[r2SCAN] Ba₃Ag₃Ga (C2/m, No. 12): electric field gradient (EFG) V_zz at gallium nuclei = 3.29 ×10²¹ V/m², η of the EFG at Ga = 0.18, magnitude of e²qQ/h at the Ga site = 13.6 MHz, frequency of the uppermost Ga NQR line = 6.84 MHz
[r2SCAN] Sr₂Pd₆InSi (C2/m, No. 12): electric field gradient (EFG) V_zz at strontium nuclei = 1.57 ×10²¹ V/m², η of the EFG at Sr = 0.14, magnitude of e²qQ/h at the Sr site = 11.6 MHz, frequency of the uppermost Sr NQR line = 1.93 MHz, electric field gradient (EFG) V_zz at indium nuclei = -25.8 ×10²¹ V/m², η of the EFG at In = 0.16
[r2SCAN] MgRhIr₂ (Imm2, No. 44): electric field gradient (EFG) V_zz at magnesium nuclei = 1.68 ×10²¹ V/m², η of the EFG at Mg = 0.73, magnitude of e²qQ/h at the Mg site = 8.07 MHz, frequency of the uppermost Mg NQR line = 2.23 MHz
[r2SCAN] Cu4Au3Zn (Immm): electric field gradient (EFG) V_zz at zinc nuclei = -1.19 ×10²¹ V/m², η of the EFG at Zn = 0.80, magnitude of e²qQ/h at the Zn site = 3.50 MHz, frequency of the uppermost Zn NQR line = 0.957 MHz